First-principles data

[PBEsol] NaCl-type lutetium monosulfide (remark: doubtful): ρ(300 K) = 21.0 uOhm cm
[PBEsol] MgCuGe in P4/nmm, no. 129: ρ(300 K) = 8.5 uOhm cm